r²SCAN run on Ca3GaN3 (Cmcm) finished: vibrational contribution to the entropy at 50 K = 7.0 J/(mol K), vibrational contribution to the entropy at 100 K = 35.0 J/(mol K), vibrational contribution to the entropy at 200 K = 99.4 J/(mol K), vibrational contribution to the entropy at 298 K = 151.9 J/(mol K), vibrational contribution to the entropy at 600 K = 261.8 J/(mol K), vibrational contribution to the entropy at 1000 K = 347.9 J/(mol K)
PBEsol+DMFT run on Mg2NiSe4 (Imma, No. 74) finished: Sommerfeld constant = 10.990 mJ/(mol K²)